Calculated properties

We ran r2SCAN on La3Mg (space group P4/mmm) and found that its η_Q(Mg) is 0.00.
When Na5GaGe2 (space group P2_1/m) is calculated with r2SCAN, the optical dielectric constant calculated with r2SCAN is 11.88.